First-principles data

Crystal; Symmetry; Method; Remark; Result
Mg3HgTe4; P-43m, #215; r2SCAN+rVV10 and r2SCAN; signs depend on the cell's orientation; e14 coefficient 0.13 C/m²
Ag2Ga2SeS3; C2, #5; r²SCAN; signs depend on the cell's orientation; "e34 coefficient 0.19 C/m²; e36 coefficient 0.19 C/m²"
LuYO2(O2); Cm, #8; r²SCAN; signs depend on the cell's orientation; "e31 coefficient -0.18 C/m²; e32 coefficient 0.04 C/m²; e33 coefficient 0.02 C/m²; e35 coefficient 0.00 C/m²"
TaO(PO4); Cc, #9; r²SCAN; signs depend on the cell's orientation; "e11 coefficient 0.10 C/m²; e12 coefficient -0.30 C/m²; e13 coefficient 4.03 C/m²; e15 coefficient 3.13 C/m²; e24 coefficient 0.00 C/m²; e26 coefficient -0.01 C/m²"
TbBS3; Pna2_1, #33; r²SCAN; signs depend on the cell's orientation; "e15 coefficient -0.31 C/m²; e24 coefficient -0.14 C/m²; e31 coefficient -0.16 C/m²; e32 coefficient -0.20 C/m²; e33 coefficient -0.11 C/m²"
AgIn5S8; P-42m, #111; r2SCAN+rVV10 and r2SCAN; signs depend on the cell's orientation; "e14 coefficient -0.32 C/m²; e36 coefficient -0.34 C/m²"
Sr6Fe(CN2)2N3; P2_12_12, #18; r2SCAN and PBEsol+U; signs depend on the cell's orientation; "e14 coefficient -0.42 C/m²; e25 coefficient -0.34 C/m²; e36 coefficient -0.31 C/m²"
MgGaAlTe3Se; P1; r2SCAN+rVV10 and r2SCAN; signs depend on the cell's orientation; "e21 coefficient 0.02 C/m²; e22 coefficient -0.03 C/m²; e23 coefficient -0.01 C/m²; e24 coefficient 0.02 C/m²; e25 coefficient 0.09 C/m²; e26 coefficient 0.00 C/m²"
Cu2SiSe2S; Cmc2_1, #36; r²SCAN; signs depend on the cell's orientation; "e15 coefficient -0.02 C/m²; e24 coefficient 0.09 C/m²; e31 coefficient -0.03 C/m²; e32 coefficient -0.14 C/m²; e33 coefficient -0.31 C/m²"
Ag2Nb4O11; Cc; r²SCAN; signs depend on the cell's orientation; "e11 coefficient 0.86 C/m²; e12 coefficient -0.11 C/m²; e13 coefficient -0.14 C/m²; e15 coefficient 1.46 C/m²; e24 coefficient 6.79 C/m²; e26 coefficient -2.56 C/m²"
Cd2TeSe; R3m, #160; r2SCAN+rVV10 and r2SCAN; signs depend on the cell's orientation; "e15 coefficient -0.08 C/m²; e22 coefficient -0.11 C/m²; e31 coefficient -0.05 C/m²; e33 coefficient 0.20 C/m²"
Cu2MgTiSe4; I-42m, #121; r²SCAN; signs depend on the cell's orientation; "e14 coefficient 0.00 C/m²; e36 coefficient -0.18 C/m²"
Zn5Se4S; P3m1, #156; r²SCAN; signs depend on the cell's orientation; "e15 coefficient 0.05 C/m²; e22 coefficient -0.03 C/m²; e31 coefficient 0.07 C/m²; e33 coefficient -0.06 C/m²"
LiAlGe; F-43m; r²SCAN; signs depend on the cell's orientation; e14 coefficient 0.52 C/m²
In2Te2Se; Cc, #9; r2SCAN+rVV10 and r2SCAN; signs depend on the cell's orientation; "e31 coefficient -0.11 C/m²; e32 coefficient -0.15 C/m²; e33 coefficient 0.07 C/m²; e35 coefficient -0.03 C/m²"
CdGa4As4Se; R3m, #160; r²SCAN; signs depend on the cell's orientation; "e15 coefficient 0.06 C/m²; e22 coefficient 0.12 C/m²; e31 coefficient 0.03 C/m²; e33 coefficient -0.16 C/m²"